First-principles data

When Ti5Sn3 (P63/mcm) is calculated with DFT-r2SCAN, the field gradient Vzz (Sn) is 11.3 ×10²¹ V/m² and the field gradient's asymmetry (Sn) is 0.88.

We ran r²SCAN+rVV10 on RbBeSnBr5 (C2/c) and found that its field gradient Vzz (Rb) is 4.07 ×10²¹ V/m², its field gradient's asymmetry (Rb) is 0.93, its quadrupole coupling size (Rb) is 13.1 MHz, its highest NQR line (Rb) is 7.45 MHz, its field gradient Vzz (Be) is -0.041 ×10²¹ V/m² and its field gradient's asymmetry (Be) is 0.01.

When Pd5Al2Ge (Pbam) is calculated with DFT-r2SCAN, the field gradient Vzz (Al) is 1.70 ×10²¹ V/m², the field gradient's asymmetry (Al) is 0.05, the quadrupole coupling size (Al) is 6.01 MHz, the highest NQR line (Al) is 1.80 MHz, the field gradient Vzz (Ge) is 6.47 ×10²¹ V/m² and the field gradient's asymmetry (Ge) is 0.47.

We ran DFT-r2SCAN on MnNi4Pt5 (Pmmm) and found that its field gradient Vzz (Mn) is -1.54 ×10²¹ V/m², its quadrupole coupling size (Mn) is 12.3 MHz and its highest NQR line (Mn) is 3.67 MHz.

When AuInSnSe3 (Cmcm) is calculated with r²SCAN+rVV10, the field gradient Vzz (In) is 8.02 ×10²¹ V/m², the field gradient's asymmetry (In) is 0.17, the quadrupole coupling size (In) is 150 MHz, the highest NQR line (In) is 24.9 MHz, the field gradient Vzz (Sn) is 18.2 ×10²¹ V/m² and the field gradient's asymmetry (Sn) is 0.46.

When Na3AcBi2S6 (C2/m) is calculated with r²SCAN+rVV10, the field gradient Vzz (Bi) is 1.15 ×10²¹ V/m², the field gradient's asymmetry (Bi) is 0.51, the quadrupole coupling size (Bi) is 11.8 MHz, the highest NQR line (Bi) is 1.92 MHz, the field gradient Vzz (Ac) is 10.1 ×10²¹ V/m² and the field gradient's asymmetry (Ac) is 0.23.

When BaPtIn2Ge (I4mm) is calculated with DFT-r2SCAN, the field gradient Vzz (Ba) is 7.92 ×10²¹ V/m², the field gradient's asymmetry (Ba) is 0.00, the quadrupole coupling size (Ba) is 45.2 MHz, the highest NQR line (Ba) is 22.6 MHz, the field gradient Vzz (In) is 13.3 ×10²¹ V/m² and the field gradient's asymmetry (In) is 0.21.

We ran DFT-r2SCAN on YZn11Al (C2/m) and found that its field gradient Vzz (Y) is 1.02 ×10²¹ V/m², its field gradient's asymmetry (Y) is 0.17, its field gradient Vzz (Al) is -0.62 ×10²¹ V/m², its field gradient's asymmetry (Al) is 0.54, its quadrupole coupling size (Al) is 2.18 MHz and its highest NQR line (Al) is 0.624 MHz.

We ran DFT-r2SCAN on Mg2Ag8Au (C2/m) and found that its field gradient Vzz (Mg) is 0.22 ×10²¹ V/m², its quadrupole coupling size (Mg) is 1.04 MHz and its highest NQR line (Mg) is 0.311 MHz.

When Bi7ScTi6O24 (P1) is calculated with DFT-r2SCAN, the field gradient Vzz (Sc) is -3.16 ×10²¹ V/m², the field gradient's asymmetry (Sc) is 0.70, the quadrupole coupling size (Sc) is 16.8 MHz and the highest NQR line (Sc) is 3.42 MHz.

When C8H16N4S2 (C2/c) is calculated with r²SCAN+rVV10, the field gradient Vzz (S) is -19.1 ×10²¹ V/m², the field gradient's asymmetry (S) is 0.87, the quadrupole coupling size (S) is 32.0 MHz and the highest NQR line (S) is 17.9 MHz.

When BaRhPdAl5 (Imm2) is calculated with DFT-r2SCAN, the field gradient Vzz (Ba) is 10.2 ×10²¹ V/m², the field gradient's asymmetry (Ba) is 0.46, the quadrupole coupling size (Ba) is 58.4 MHz, the highest NQR line (Ba) is 30.2 MHz, the field gradient Vzz (Rh) is 1.67 ×10²¹ V/m² and the field gradient's asymmetry (Rh) is 0.52.